First-principles data

Compound & Space group & Method & Net moment [μB/atom] \\
\hline
Sc₂TiIr₅B₂ & P4/mbm & DFT-PBEsol & 0.0 \\
ZrHS & P6̄m2 & DFT-r2SCAN & 0.0 \\
CaSiF₆ & R3̄ & DFT-PBE & 0.0 \\
Pb₂MnHfO₆ & Fm3̄m & DFT-r2SCAN & 0.0 \\
RbNaPdP₂ & Cmcm & DFT-r2SCAN & 0.0 \\
Sr₂MoO₅ & P4mm & DFT-r2SCAN & 0.0 \\
RbCaF3 & Pm-3m & r2SCAN+rVV10 & 0.0 \\
Cs₂NbVBr₆ & P3̄m1 & r2SCAN+rVV10 & 0.6 \\
Sc3AlN & Pm-3m & DFT-PBE & 0.0 \\
IrReAs₂Te₂ & P2₁ & r2SCAN+rVV10 & 0.0 \\
TiVSn & P3̄m1 & DFT-PBE & 0.0 \\
MgTiCu2 & P4/mmm & DFT-r2SCAN & 0.1 \\
CaMgIn & P-62m & DFT-r2SCAN & 0.0 \\
ilmenite-type MgGeO₃ & - & DFT-HSE06 & 0.0 \\
NaInTe2 & I-42d & r2SCAN+rVV10 & 0.0 \\
MgP₄ & P2₁/c & DFT-r2SCAN & 0.0 \\
Rb3V3O6(BO3)2 & P31m & DFT-r2SCAN & 0.0 \\
Ba₃AlSiH₅ & R3m & DFT-r2SCAN & 0.0 \\
ScFe₄P₂ & P4₂/mnm & DFT-r2SCAN & 1.4 \\
Mn2IBrCl2 & R3m & r2SCAN+rVV10 & 0.0 \\
BeB & P4/nmm & DFT-r2SCAN & 0.0 \\
SrAg₄In₂ & I4/mmm & DFT-r2SCAN & 0.0 \\
K₂(NH₃)H₂ & Cm & DFT-PBE & 0.0 \\
Li₅CdO₃ & C2/m & DFT-r2SCAN & 0.0 \\